DFT results

## Li(NH3)I [Cmc21]
r2SCAN+rVV10 results
unit-cell volume: 378.7 Å³
number of atoms in the cell: 24
volume per atom: 15.78 Å³

## K2Mg5B4N8 [C2/c]
r2SCAN meta-GGA results
unit cell volume (76 atoms): 1175 Å³